Simulation summary

| Formula | Space group | Functional | Remark | Total spin moment [μB per formula unit] |
|---|---|---|---|---|
| Cs2Pb2Si2O7 | P-3m1 | r²SCAN | - | 0.00 |
| Sc2CuSi3 | Fmmm | r²SCAN | - | 0.00 |
| RuCo4Ir3 | Pmmm | r²SCAN | another spin order may be lower | 6.14 |
| LiZnGaO3 | C222 | HSE | - | 0.00 |
| In2BiP | I-42d | HSE | - | 0.00 |
| BaV3O8 | C2/m | MS0 | another spin order may be lower | 1.00 |
| MgGe2Si6Se2 | P-3m1 | r²SCAN+rVV10 | - | 0.00 |
| Co5V2O8(OH)4 | C2/m | r²SCAN+U | - | 3.00 |
| Fe3Ru5Co2Ni4 | Amm2 | BEEF-vdW | another spin order may be lower | 10.40 |
| In2CoF4 | I4/mmm | r²SCAN+rVV10 | another spin order may be lower | 3.00 |
| CsCu2VSe4 | Ama2 | r²SCAN | - | 0.00 |
| LiCo(CO3)2·4H2O | Cc | r²SCAN+U+rVV10 | - | 0.00 |
| Zr3Ni3Sb4 | I-43d | r²SCAN | - | 0.00 |
| Mg5TiAu6 | Immm | r²SCAN | - | 0.46 |
| L12-ordered Fe3Pt | - | r²SCAN+rVV10 | - | 9.07 |
| CsK2TiBr6 | P1 | r²SCAN+U+rVV10 | - | 1.0 |
| MoAs2Te2 | P3m1 | optB86b-vdW | - | 0.00 |
| CaV2S4 | Pnma | MS-PBEl | another spin order may be lower | 4.00 |
| AgCoVF6 | Cmm2 | PBE+U | - | 0.00 |
| Cu3S2 | P-421m | r²SCAN | the magnetic order is undecided | 0.66 |
| Ca2InGe2 | P4/mbm | r²SCAN | - | 0.00 |
| Cs2Mg25Te26 | P-4m2 | r²SCAN+rVV10 | - | 0.00 |
| BiP | Pnma | HSE06+D3 | - | 0.00 |
| SrNi2Ga3 | P6/mmm | r²SCAN | - | 0.00 |